r2SCAN run on LaInS3 [Pnma] finished: conventional cell volume = 472.2 Å³, number of formula units Z = 4
HSE06 run on NaOsO3 (sodium osmium oxide) [R-3] finished: conventional cell volume (hexagonal axes) = 378.3 Å³, number of atoms in the cell = 30
optB88-vdW run on Y-Pd-Zn-Ga compound YPd2ZnGa2 [P-3m1] finished: conventional cell volume = 106.7 Å³, number of atoms in the cell = 6
r2SCAN+rVV10 run on KLuTe2 (potassium lutetium telluride) [R-3m] finished: conventional cell volume (hexagonal axes) = 404.4 Å³, number of formula units Z = 3, volume per atom = 33.70 Å³
PET-OMat-S (machine-learned potential) run on Co2NiIn3 [P4/mmm] finished: conventional cell volume (6 atoms) = 92.44 Å³
r2SCAN run on ThZnBiN (thorium zinc bismuth nitride) [P4/nmm] finished: conventional cell volume = 176.6 Å³, number of atoms in the cell = 8
HISS run on CaLa2SiN [P4/mmm] finished: conventional cell volume = 120.1 Å³, number of formula units Z = 1
HSE06 run on Pb3Sn2S2Se3 [R3m] finished: conventional cell volume (hexagonal axes, 30 atoms) = 822.9 Å³
SevenNet-0 (machine-learned potential) run on UCu2Ge2 (uranium copper germanide) [I4/mmm] finished: conventional cell volume (Z = 2) = 169.0 Å³
PBE run on WRuSi (tungsten ruthenium silicide) [P-62m] finished: conventional cell volume = 127.7 Å³, number of atoms in the cell = 9
r2SCAN run on KLiO (potassium lithium oxide) [Cmce] finished: conventional cell volume (Z = 8) = 348.7 Å³, volume per atom = 14.53 Å³
PBE+D3(BJ) run on Ti2SSe2Te [P3m1] finished: conventional cell volume = 259.4 Å³, number of formula units Z = 2, volume per atom = 21.62 Å³